When CuPd4Ca2As3 in P-4m2 is calculated with r²SCAN, the spectral width of the indefinite-permittivity range is 0.00 eV and the avg. Im ε_inter for λ from 800 to 2500 nm is 26.

We ran r²SCAN on Ba2AgAu in Pmc21 and found that its spectral width of the indefinite-permittivity range is 0.00 eV and its avg. Im ε_inter for λ from 800 to 2500 nm is 30.

When Zn2PtCa8 in C2/m is calculated with r²SCAN, the spectral width of the indefinite-permittivity range is 0.00 eV and the avg. Im ε_inter for λ from 800 to 2500 nm is 29.

When GaNi2Mg2 in C2/c is calculated with r²SCAN, the spectral width of the indefinite-permittivity range is 0.00 eV and the avg. Im ε_inter for λ from 800 to 2500 nm is 45.